crystal; space group; system; method; remark; result
cassiterite (stannic oxide); -; complex formed by tantalum replacing tin and nitrogen replacing oxygen; HSE06; -; "transition level above valence band (+1/0) 1.54 eV; transition level below conduction band (+1/0) 1.30 eV"
LiTi2(PO4)3; R-3c; holes; HSE06 with spin–orbit coupling; -; "Seebeck coefficient at 300 K (doping 1e+18 per cm³) 599 μV/K; Seebeck coefficient at 300 K (doping 1e+19 per cm³) 401 μV/K; Seebeck coefficient at 300 K (doping 1e+20 per cm³) 211 μV/K; Seebeck coefficient at 300 K (doping 1e+21 per cm³) 70 μV/K"
Ir1 O12 Sr4 Ti3; P4/m; -; r²SCAN; -; "mean on site force constant (Sr) 96 N/m; mean on site force constant (Ti) 301 N/m; mean on site force constant (Ir) 638 N/m; mean on site force constant (O) 186 N/m"
Cu4 Pd15 Sc1; P4/mmm; -; r²SCAN; -; "absorption of a small sphere in water (400 to 700 nm) 17 μm²/μm³; absorption of a small sphere in water (700 to 1350 nm) 4.0 μm²/μm³"
Nb1 Ta3; Cmcm; -; LDA; -; density of states within about 0.2 eV of the Fermi level 1.360 states/eV per atom
Al2 Ru1 Ti1; F-43m; (001) in-plane biaxial strain of +2.4%; PET-MAD-S 1.6 (machine-learned potential); -; "energy relative to the unstrained cell 7.044 meV/atom; mean in-plane stress, positive in tension 3.588 GPa"
K2 Pa1 Se6 Y2; C2/m; -; r²SCAN+rVV10; -; "field gradient Vzz (K) -1.25 ×10²¹ V/m²; field gradient's asymmetry (K) 0.06; quadrupole coupling size (K) 1.83 MHz; highest NQR line (K) 0.913 MHz; field gradient Vzz (Y) 1.41 ×10²¹ V/m²; field gradient's asymmetry (Y) 0.27"
Ir1 Pd1 Se6; P-1; -; r²SCAN+rVV10 shifted to the HSE06 gap; -; "refractive index at 589 nm (nearly perpendicular to the ab plane) 3.30; refractive index at 589 nm (at 38° from b) 4.01; refractive index at 589 nm (at 40° from a) 4.25"
Al2 Ga1 N4 Y1; Pm; neutral nitrogen vacancy (next to 1 Al, 2 Ga and 1 Y), supercell size: 32 atoms; DD-r²SCANH; doubtful; calculated widest gap near the Fermi level 1.388 eV
zinc tetraphosphide; P41212; n-type carriers; HSE06 with spin–orbit coupling; -; "Seebeck coefficient at 900 K (doping 1e+18 per cm³) -757 μV/K; Seebeck coefficient at 900 K (doping 1e+19 per cm³) -562 μV/K; Seebeck coefficient at 900 K (doping 1e+20 per cm³) -365 μV/K; Seebeck coefficient at 900 K (doping 1e+21 per cm³) -176 μV/K"
Hf1 Si1 W1; Pnma; -; r²SCAN; -; "shear modulus 119 GPa; Young's modulus 301 GPa; Poisson ratio 0.26; density 13.1 g/cm³; hydrostatic bulk modulus 210 GPa; universal anisotropy index 0.68"
Ga4 Mg3 Zn1; C2/m; -; r²SCAN; -; volume 18.7 Å³/atom
Cd1 Mg2 Se3; Cc; thulium replacing cadmium; HSE06; 4f levels left out; "transition level above valence band (+1/0) 2.84 eV; transition level below conduction band (+1/0) 0.05 eV"
Ac2 Mg1 O6 Sn1; P21/c; -; HSE06; -; "calculated least direct gap 5.62 eV; calculated band gap with spin-orbit coupling 5.36 eV; calculated least direct gap with spin-orbit coupling 5.52 eV"
Cu1 O6 Sc3; P-1; -; r²SCAN+D3(BJ)-ATM; doubtful; "mean electronic relative permittivity 6.072; long-wavelength refractive index (mean over directions) 2.464"
dilithium disulfide; P42/mnm; -; HSE06; -; "calculated least direct gap 3.41 eV; calculated band gap with spin-orbit coupling 2.84 eV"